{"formula": "Hf4CO2N", "sg": "P4/mmm", "xc": "DFT-PBEsol", "formation energy [eV per atom]": -1.96}
{"formula": "Bi2Ba3O6", "sg": "P-1", "xc": "DFT-r2SCAN", "energy above hull [meV/atom]": 0.0, "cohesive energy [eV/atom]": 4.74, "density [g/cm³]": 6.66, "formation energy with spin-orbit coupling [eV/atom]": -2.163}
{"formula": "Er5Rh4Ge10", "sg": "P4/mbm", "xc": "DFT-r2SCAN", "formation energy [eV per atom]": -0.85}
{"formula": "ZnMo2Hf3", "sg": "Cmmm", "xc": "DFT-r2SCAN", "interband ε2 (0.5 eV)": 74, "interband ε2 (0.75 eV)": 51, "interband ε2 (1 eV)": 44, "interband ε2 (1.25 eV)": 33, "interband ε2 (1.5 eV)": 20, "interband ε2 (2 eV)": 16}
{"formula": "θ-tantalum nitride", "sg": "P-6m2", "xc": "Meep, on r²SCAN", "wire-grid extinction ratio at 365 nm [dB]": 40.9, "wire-grid transmittance at 365 nm [%]": 59}
{"formula": "TiPdSr2O6", "sg": "Fm-3m", "xc": "DFT-r2SCAN", "mean Bader basin volume (Sr) [Å³]": 15.6, "mean Bader basin volume (Pd) [Å³]": 10.2, "mean Bader basin volume (Ti) [Å³]": 6.7, "mean Bader basin volume (O) [Å³]": 12.0}
{"formula": "Zn2Hg4S3Te3", "sg": "P3m1", "xc": "DFT-PBEsol", "density [g/cm³]": 7.062, "mean distance to the nearest neighbour [Å]": 2.503, "lattice constant a [Å]": 4.279, "mean distance from the Hg site to its 4 nearest neighbours [Å]": 2.661}
{"formula": "CoMgGe", "sg": "P4/nmm", "xc": "DFT-r2SCAN", "shear modulus [GPa]": 56.9, "Young's modulus [GPa]": 141, "Poisson ratio": 0.24, "density [g/cm³]": 5.69, "hydrostatic bulk modulus [GPa]": 88.5, "universal anisotropy index": 0.35}
{"formula": "HfTiMoRh", "sg": "P4mm", "xc": "DFT-r2SCAN", "colour CIELAB (L*)": 80, "colour CIELAB (a*)": 0.00, "colour CIELAB (b*)": 4, "colour CIELAB (C*)": 4}
{"formula": "GaAlO2Cl2", "sg": "Pmm2", "xc": "DD-RSH-CAM", "calculated band gap [eV]": 7.61}
{"formula": "amorphous Ni50Al29B12Si9", "xc": "DFT-r2SCAN", "remark": "a learned potential made the glass; some cells are partly ordered", "density [g/cm³]": 6.03}
{"formula": "Nb2CaTl2O7", "sg": "C2/m", "xc": "r²SCAN+rVV10", "field gradient Vzz (Tl) [×10²¹ V/m²]": -11.5, "field gradient's asymmetry (Tl)": 0.71, "field gradient Vzz (Ca) [×10²¹ V/m²]": 0.53, "field gradient's asymmetry (Ca)": 0.48, "quadrupole coupling size (Ca) [MHz]": 0.519, "highest NQR line (Ca) [MHz]": 0.109}